Calculated properties

We ran r2SCAN+rVV10 on HgSe (Pm-3n) and found that its volume-normalized absorption cross section of a small nanosphere in water (400–700 nm) is 11 μm²/μm³ and its volume-normalized absorption cross section of a small nanosphere in water (700–1350 nm) is 4.1 μm²/μm³.

We ran r2SCAN meta-GGA on Ag5F7 (P-1) and found that its dE_g/dP is -2.8 meV/GPa, its calculated slope of Eg versus the natural logarithm of volume is 0.17 eV, its calculated volume deformation potential of the minimum direct band gap is -0.15 eV, its volume scaling exponent of the magnetic moment is -0.07 and its bulk modulus is 61.5 GPa.